| formula | space group | case | method | remark | result |
|---|---|---|---|---|---|
| TiTlCs2Cl6 | P-1, triclinic | - | HSE | - | calculated E_g 2.67 eV |
| Co2Fe3Y | P6/mmm, hexagonal | - | r²SCAN | - | volume 14.5 A^3/atom |
| NpSCl | Pmmn, orthorhombic | - | r2SCAN+rVV10 | - | magnetic moment per atom 0.00 μ_B/atom |
| GaInZnO4 | Cmcm, orthorhombic | - | r²SCAN | - | averaged Zn self-IFC 176 N/m; averaged In self-IFC 267 N/m; averaged Ga self-IFC 354 N/m; averaged O self-IFC 221 N/m |
| Sn2ScBa3O9 | P-3m1, trigonal | - | r²SCAN | metallic, and in good metals electrons carry most of the heat | bulk-to-shear modulus ratio 1.77; v_l 6.29 km s⁻¹; shear wave velocity 3.57 km s⁻¹; mean sound speed 3.97 km s⁻¹; Debye temperature 486 K; κ_min 1.3 W m-1 K-1 |
| U2Li3NaSe6 | C2/m, monoclinic | - | r²SCAN | - | calculated E_gap with SO coupling 0.00 eV |
| Ag2Ga2SeSTe2 | C2 | - | DFT-LDA | - | calculated lowest direct band-gap energy E_dir 0.446 eV |
| Ga8ZnPt6 | R-3, rhombohedral | - | r²SCAN | - | platinum 5d occupation number per atom 9.0; band center ε_5d − E_F of occupied Pt states -3.98 eV; zinc 3d occupation number per atom 10; band center ε_3d − E_F of occupied Zn states -7.60 eV; gallium 4s occupation number per atom 1.1; band center ε_4s − E_F of occupied Ga states -7.36 eV |
| 2H-CuYO2 | - | temperature: 300 | r2SCAN+U | - | maximum directional κ_L at 300 K from the r2SCAN+U phonon Boltzmann transport equation 29.84 W m-1 K-1; average κ_L at 300 K without isotope scattering (r2SCAN+U, phonon BTE) 23.80 W m-1 K-1; Γ_4ph/Γ_total of heat-carrying phonons at 300 K (r2SCAN+U, BTE) 9.4 %; thermal-conductivity-weighted median phonon mean free path Λ_50 at 300 K (Boltzmann transport, r2SCAN with Hubbard U) 180.8 nm; r2SCAN+U phonon thermal conductivity in the a direction at 300 K from Boltzmann transport theory 20.14 W m-1 K-1; κ_lat,b (300 K, BTE, r²SCAN+U) 20.14 W m-1 K-1 |
| GaZnAgS3 | Cm, monoclinic | - | DD-RSH-CAM with spin-orbit coupling | - | calculated bandgap difference (lowest direct − fundamental, DD-RSH-CAM) 0.06 eV |
| Ag3Sn(100)/Al4C3(0001) contact | - | - | r2SCAN+rVV10 with HSE06 band edges | this method failed a lab check: a barrier's change between two metals on one substrate | Schottky barrier Φ_n 1.17 eV; Schottky barrier Φ_p 0.977 eV |
| Cs2PoBr6 | Fm-3m, cubic | hole transport | r2SCAN + spin-orbit coupling | - | maximum PF/τ at 300 K 16 ×10¹⁰ W/(m K² s); maximum PF/τ at 600 K 20 ×10¹⁰ W/(m K² s); maximum PF/τ at 900 K 22 ×10¹⁰ W/(m K² s) |
| Mo3N2 | R-3m | (0001) surface, ending in half a plane of N over Mo | r²SCAN | - | workfunction 5.55 eV |
| Mo0.25Ga0.75N | P6_3mc, hexagonal | randomly substituted solid solution | r²SCAN | - | mean nearest-neighbor Ga–N bond distance 1.96 Å; mean nearest-neighbor Mo–N bond distance 2.09 Å |
| ZnSiAsP | I2_12_12_1, orthorhombic | free carriers (electrons) | HSE06 + spin-orbit coupling | - | absolute Seebeck coefficient S(T = 300 K) at doping level N = 1e+18 cm⁻³ -448 μV/K; absolute Seebeck coefficient S(T = 300 K) at doping level N = 1e+19 cm⁻³ -256 μV/K; absolute Seebeck coefficient S(T = 300 K) at doping level N = 1e+20 cm⁻³ -104 μV/K; absolute Seebeck coefficient S(T = 300 K) at doping level N = 1e+21 cm⁻³ -31 μV/K |
| Hf–Al–O–N glass (22.7 at.% Hf, 18.6 at.% Al, 29.3 at.% O and 29.3 at.% N) | - | - | r2SCAN+rVV10 | a learned potential made the glass | glass-limit thermal conductivity at 300 K from Cahill's formula 1.0 W m-1 K-1; high-temperature limit of the Cahill-Pohl minimum thermal conductivity 1.2 W m-1 K-1; longitudinal sound velocity 5.50 km s⁻¹; shear wave speed 2.95 km s⁻¹ |
| SnGe4 | R3m, rhombohedral | at 3 GPa | BLYP | - | calculated E_g 0.00 eV |
| MgI2(0001) on a Bi2S3(100) substrate | - | - | r2SCAN+rVV10 | - | work of separation W_sep 0.195 J m⁻²; shortest film–substrate distance 3.60 Å; interface dipole -0.174 eV |
| Ga2PtMgCa | Imm2, orthorhombic | - | r²SCAN | - | Ca-3d N(E_F) per eV per Ca atom 0.47; Pt-5d N(E_F) per eV per Pt atom 0.28; Ga-4s N(E_F) per eV per Ga atom 0.059; Ga-4p N(E_F) per eV per Ga atom 0.63 |
| C8H9NO6 | Pc, monoclinic | - | r2SCAN+rVV10 | - | avg. Bader charge (C) 0.71 e; avg. Bader charge (H) 0.35 e; avg. Bader charge (O) -1.24 e; avg. Bader charge (N) -1.37 e |
| ZnV4C3 | P6_3/mmc, hexagonal | - | r²SCAN | - | worst-axis resistivity scaling figure of merit ρ_0 × λ 63.1 ×10⁻¹⁶ Ω m² |
| Zn3CoMg2 | R-3m, rhombohedral | - | r²SCAN | metallic, and in good metals electrons carry most of the heat | bulk-to-shear modulus ratio 1.38; v_l 5.33 km s⁻¹; shear wave velocity 3.24 km s⁻¹; mean sound speed 3.58 km s⁻¹; Debye temperature 431 K; κ_min 1.1 W m-1 K-1 |
| Rh2BaGe4S6 | Pbca, orthorhombic | S vacancy defect, site 8c at 0.0 0.55 0.0, in the growth that favours it most | r2SCAN with HSE06 band edges | - | formation energy at the VBM for charge state +2 0.01 eV; formation energy at the VBM for charge state +1 0.61 eV; formation energy at the VBM for charge state 0 1.31 eV; formation energy at the VBM for charge state -1 3.23 eV; formation energy at the VBM for charge state -2 4.40 eV |
| 2H-CoAgO2 | P6_3/mmc, hexagonal | Li at an interstitial site, in the growth that favours it most | r2SCAN with HSE06 band edges | - | formation energy at the VBM for charge state +1 0.89 eV |
| Ag3PO4 | Pmn2_1, orthorhombic | hole transport | HSE06 + spin-orbit coupling | - | maximum PF/τ at 300 K 15 ×10¹⁰ W/(m K² s); maximum PF/τ at 600 K 25 ×10¹⁰ W/(m K² s); maximum PF/τ at 900 K 29 ×10¹⁰ W/(m K² s) |
| CaNiCoGe2 | I4/mmm, tetragonal | randomly substituted solid solution | r²SCAN | - | ΔE_mix 5.2 meV atom⁻¹; interaction parameter of mixing Ω_mix 0.052 eV per shared site; calculated density 6.18 g/cm^3; excess volume relative to Vegard's law 0.6 % |
| Fe8Ti3Si | R3m, rhombohedral | - | r²SCAN | - | average volume of titanium atoms by Bader partitioning 10.6 Å³; average volume of iron atoms by Bader partitioning 13.3 Å³; average volume of silicon atoms by Bader partitioning 17.1 Å³ |
| CaPd4Zn8 | I4/mmm | - | r²SCAN | - | avg. Bader charge (Ca) 1.42 e; avg. Bader charge (Pd) -0.71 e; avg. Bader charge (Zn) 0.18 e |
| Ni4GeB | C2/c | - | r²SCAN | - | imaginary part of the dielectric constant due to interband transitions at 0.5 eV 65; imaginary part of the dielectric constant due to interband transitions at 0.75 eV 53; imaginary part of the dielectric constant due to interband transitions at 1 eV 34; imaginary part of the dielectric constant due to interband transitions at 1.25 eV 29; imaginary part of the dielectric constant due to interband transitions at 1.5 eV 22; imaginary part of the dielectric constant due to interband transitions at 2 eV 16 |
| In3Al2As5 | I-4m2 | - | PET-OMat-S (machine-learned potential) | - | heat of formation -0.31 eV/atom |
| Cd4MgS5 | R3m, rhombohedral | S interstitial, in the growth that favours it most | r2SCAN+rVV10 with HSE06 band edges | - | formation energy at the VBM for charge state +2 1.03 eV; formation energy at the VBM for charge state +1 0.99 eV; formation energy at the VBM for charge state 0 1.23 eV; formation energy at the VBM for charge state -1 4.04 eV; formation energy at the VBM for charge state -2 6.29 eV |
| Al4BNP4 | R3m, rhombohedral | - | GGA-PBEsol | - | min. optical phonon freq. at Γ (imag. as negative) 66.89 cm⁻¹ |